DFT results

Crystal & Space group & Functional & Result \\
\hline
Al$_4$NiFe$_3$ & P4/mmm & r²SCAN & energy above hull 28 meV/atom; cohesive energy 4.46 eV/atom; states at Fermi level 0.30 per eV per atom; unenhanced Sommerfeld coefficient 5.68 mJ/(mol K²); density 5.52 g/cm³ \\
Mn5Ir & C2/m & r²SCAN & energy above hull 15 meV/atom; cohesive energy 4.10 eV/atom; states at Fermi level 0.60 per eV per atom; unenhanced Sommerfeld coefficient 8.52 mJ/(mol K²); density 9.11 g/cm³; formation energy with spin-orbit coupling -0.224 eV/atom \\